MACE-MPA-0 (machine-learned potential) gives Co12MoTaTi2 (Fmm2, orthorhombic) a volume of the unit cell of 760.7 Å³ and a number of formula units Z of 4.
HSE06+D3 predicts that LuTlSe2 (R-3m, rhombohedral) has a cell volume (hexagonal axes) of 320.0 Å³ and a number of atoms in the cell of 12.
DFT-LDA gives InNa2H5 (P4/mmm, tetragonal) a cell volume V (8 atoms) of 109.5 Å³ and a volume per atom of 13.69 Å³.
MACE-MPA-0 (machine-learned potential) gives Ni2LaSi (R-3m, rhombohedral) a unit cell volume (hexagonal axes) of 211.4 Å³ and a number of formula units Z of 3.
r2SCAN+rVV10 gives alpha-Li2O a volume of the unit cell (Z = 4) of 95.23 Å³ and a volume per atom of 7.936 Å³.
r2SCAN+rVV10 predicts that Sn4Pb2Ca3 (Cmmm, orthorhombic) has a conventional cell volume (Z = 4) of 988.9 Å³.
r2SCAN meta-GGA predicts that BeCu6Er6Si5 (P31m, trigonal) has a cell volume V of 318.6 Å³, a number of atoms in the cell of 18 and a volume per atom of 17.70 Å³.
PET-OMAD-S+D3(BJ) (machine-learned potential) gives cinnabar (HgS) (P3221) a unit cell volume of 129.1 Å³ and a number of formula units Z of 3.
r2SCAN meta-GGA predicts that GaAlSc5N7 (R3m, rhombohedral) has a unit cell volume (hexagonal axes) of 450.2 Å³ and a number of formula units Z of 3.
r2SCAN meta-GGA gives alpha-GeTe (R3m, rhombohedral) a volume of the unit cell (hexagonal axes) of 167.5 Å³ and a number of atoms in the cell of 6.
r2SCAN meta-GGA gives Ni6BSn2 (P-62m, hexagonal) a unit cell volume of 110.7 Å³ and a number of atoms in the cell of 9.
r2SCAN meta-GGA gives Bi2Se3O10 (C2/c, monoclinic) a unit cell volume (Z = 4) of 902.4 Å³.
PET-OMat-S (machine-learned potential) predicts that Hf2KCl6 (P-31m, trigonal) has a cell volume of 253.1 Å³ and a number of formula units Z of 1.
DFT-LDA gives half-Heusler MgAuSn (F-43m) a volume of the conventional unit cell (12 atoms) of 256.4 Å³.
r2SCAN+rVV10 predicts that RaPoO3 (P21/m, monoclinic) has a conventional cell volume (Z = 2) of 199.5 Å³.
vdW-DF3-opt2 predicts that GaInYLa (P4mm, tetragonal) has a unit cell volume of 104.1 Å³ and a number of atoms in the cell of 4.
r2SCAN meta-GGA gives K2RuNbO6 (Imma) a unit cell volume of 573.6 Å³, a number of atoms in the cell of 40 and a volume per atom of 14.34 Å³.
r2SCAN meta-GGA gives Ni3Pd4Co2 (C2/m, monoclinic) a cell volume V (18 atoms) of 231.4 Å³.
PET-OMat-S (machine-learned potential) gives InB2As3 (P63mc, hexagonal) a unit cell volume (Z = 2) of 224.7 Å³.
PBEsol+D3(BJ) predicts that CdZn5S4Se2 (P3m1) has a volume of the conventional unit cell of 245.8 Å³ and a number of atoms in the cell of 12.
MACE-MPA-0 (machine-learned potential) predicts that Ni2RhCo3 (P3m1, trigonal) has a unit cell volume of 70.26 Å³ and a number of atoms in the cell of 6.
r2SCAN meta-GGA predicts that Pd2Zr (I4/mmm, tetragonal) has a unit-cell volume (6 atoms) of 103.0 Å³.
DFT-LDA gives AlB2-type MgB2 (P6/mmm) a conventional cell volume of 27.57 Å³ and a number of atoms in the cell of 3.
r2SCAN meta-GGA gives SnBi4As3 (R3m) a volume of the unit cell (hexagonal axes) of 749.5 Å³ and a number of atoms in the cell of 24.
MACE-MPA-0 (machine-learned potential) predicts that Pd7BiAs2 (Fmmm) has a conventional cell volume of 702.0 Å³ and a number of atoms in the cell of 40.
r2SCAN meta-GGA gives orthorhombic perovskite OsCaO3 a unit cell volume of 229.6 Å³ and a number of formula units Z of 4.
AM05 predicts that NbN (I41md, tetragonal) has a volume of the conventional unit cell (Z = 4) of 85.28 Å³.
PET-OMat-S (machine-learned potential) predicts that Pd3Zr2Mg (P4/mmm, tetragonal) has a unit-cell volume of 108.3 Å³, a number of formula units Z of 1 and a volume per atom of 18.05 Å³.
r2SCAN meta-GGA gives Ca3Ni2In3 (C2/m) a conventional cell volume of 379.8 Å³ and a number of formula units Z of 2.
r2SCAN+rVV10 gives vulcanite CuTe (Pmmn) a unit-cell volume (4 atoms) of 90.88 Å³.
DFT (PBEsol) predicts that Ta3Nb4N7 (C2/m) has a volume of the unit cell (28 atoms) of 294.5 Å³ and a volume per atom of 10.52 Å³.
DFT (PBEsol) gives VTaN2 (Amm2, orthorhombic) a cell volume V of 230.2 Å³, a number of formula units Z of 6 and a volume per atom of 9.594 Å³.